crystal; space group; theory; remark; total magnetic moment [μB per formula unit]
TiCrFe2Sb2; I-42d; GGA-PBEsol; -; 0.00
lanthanum scandium sulfide (LaScS3); Pnma; r²SCAN; -; 0.00
La2Os2I; P63/mmc; r²SCAN+rVV10; -; 0.84
FeVOF6; Cmc2_1; r²SCAN+rVV10; -; 0.00
silver titanium oxide (Ag2TiO3); P6_3cm; r²SCAN+U; -; 0.00
rubidium nickel chloride (RbNiCl3); P6_3/mmc; r²SCAN+rVV10; other calculations of this phase find no net moment; 2.0
iron cobalt germanide (FeCoGe4); Cmmm; HSE; -; 1.66
BaAs2P; C2/m; r²SCAN+rVV10; -; 0.00
CdAl2Se2S2; R-3m; HSE06+D3; -; 0.00
molybdenum palladium selenide (Mo3PdSe8); R-3; r²SCAN; another spin order may be lower; 4.04
sodium gadolinium titanium oxide (NaGdTi2O6); Pmn2_1; r²SCAN; the magnetic order is undecided; 7.0
C2NS2Cl3; P-1; r²SCAN+D4; -; 0.00
thulium platinum boride (TmPt2B); P6_222; r²SCAN; 4f moments left out; 0.00
NiPt2Sn6 intermetallic; Immm; r²SCAN; -; 0.00
lanarkite-type Pb2MoO5; -; r²SCAN+U; -; 0.00
Os2ZrSn; Fm-3m; r²SCAN; -; 0.00